Cu3Pt2Mo3 in R32, no. 155 was studied in LDA, where its average DOS within approximately ±0.2 eV of the Fermi level equals 0.550 states/eV per atom.

Within r²SCAN+rVV10, with independent particles, Sn2Li5 in R-3m, no. 166 is found to have an Im(ñ) of the film at 248 nm of 2.58 and a thin-film refractive index (n) at λ = 248 nm of 1.00.

A neutral N vacancy (site 1 of 3) in Hf6CN5 in P2/m (24-atom cell, from the pure elements) was studied in OFR2 (remark: doubtful: it includes the strain energy of another functional's geometry), where its E_form equals 3.85 eV.

the Bi8Cu3Pr4(102) surface in P-4m2, no. 115 was studied in r2SCAN, where its E_surf equals 0.68 J m⁻².

Within PBEsol, SrSnF6 in R-3 is found to have a me* of 0.73 m0.

Within r²SCAN+rVV10 shifted to the HSE06 gap, Cs2ZnCl4 in Pnma is found to have a photon energy hν at the 1 per micron onset of direct absorption of 6.26 eV, a computed E_onset − Eg of 0.10 eV, a photon energy hν at the 10 per micron onset of direct absorption of 6.95 eV, a direct contribution to the absorption coefficient at 589 nm of 0.00 per μm and a photovoltaic efficiency limit of a 0.5 μm film from direct optical transitions of 0.0 %.

Ba2NiWO6 in Fm-3m was studied in r²SCAN+U, where its mean on-site interatomic force constant (IFC) for Ba equals 121 N/m, its mean on-site interatomic force constant (IFC) for Ni equals 148 N/m, its mean on-site interatomic force constant (IFC) for W equals 617 N/m and its mean on-site interatomic force constant (IFC) for O equals 193 N/m.

Within r2SCAN, Na2Fe2OSe2 in I4/mmm (at 300 K) is found to have a median group velocity of heat-carrying phonons along the direction of highest thermal conductivity of 2.1 km s⁻¹ and a median lifetime of heat-carrying phonons along the direction of highest thermal conductivity of 5.9 ps.

Within SevenNet-l3i5 (machine-learned potential), In5ScSb2Te4 in P1, no. 1 is found to have a formation enthalpy of -0.38 eV per atom.

Within r²SCAN with spin–orbit coupling, CB electrons in BaSi7N10 in Pc, no. 7 is found to have an absolute Seebeck coefficient S(T = 600 K) at doping level N = 1e+18 cm⁻³ of -561 μV/K, an absolute Seebeck coefficient S(T = 600 K) at doping level N = 1e+19 cm⁻³ of -364 μV/K, an absolute Seebeck coefficient S(T = 600 K) at doping level N = 1e+20 cm⁻³ of -175 μV/K and an absolute Seebeck coefficient S(T = 600 K) at doping level N = 1e+21 cm⁻³ of -44 μV/K.

CeAgSb2 in P4/nmm was studied in r²SCAN+rVV10, where its plasma frequency equals 2.92 eV, its square root of the mean-square Fermi velocity equals 3.32 ×10⁵ m/s, its bulk resistivity × electron mean free path equals 28.9 ×10⁻¹⁶ Ω m², its minimum plasma frequency equals 0.87 eV, its highest plasma frequency ωp in any direction equals 3.52 eV and its figure of merit ρλ along the optimal transport axis equals 20.7 ×10⁻¹⁶ Ω m².

Ru2BiYO7 in Imma, no. 74 was studied in r2SCAN, where its electron effective mass me* along the c direction equals 1.5 m0, its me* along a equals 2.6 m0 and its me* along b equals 3.5 m0.